Simulation summary

formula  space group  method  result
NbP  P6̄m2, No. 187  PBE+rVV10L  conventional cell volume 31.80 Å³; number of formula units Z 1
Ag2CuAl  Pmm2  SevenNet-l3i5 (machine-learned potential)  unit-cell volume (Z = 2) 125.6 Å³
Hg₂SeTe  I4̄2m, No. 121  PET-OMAD-S (machine-learned potential)  conventional cell volume 1011 Å³; number of formula units Z 8
Nb₉HfBa₄O₁₈  P4/mmm, No. 123  DFT (r2SCAN)  volume of the unit cell (32 atoms) 431.4 Å³
ordered Hg₀.₆Zn₀.₄S  R3m, No. 160  PET-MAD-S 1.6 (machine-learned potential)  cell volume V (hexagonal axes) 700.3 Å³; number of atoms in the cell 30
PaRu3B  Pm-3m  DFT (r2SCAN)  unit cell volume 72.70 Å³; number of formula units Z 1
ZnAs₂  I4₁22, No. 98  PET-MAD-S 1.6+D3(BJ) (machine-learned potential)  unit cell volume 251.3 Å³; number of formula units Z 4
2H-NbSe₂  -  rev-vdW-DF2  unit cell volume 132.7 Å³; number of atoms in the cell 6; volume per atom 22.12 Å³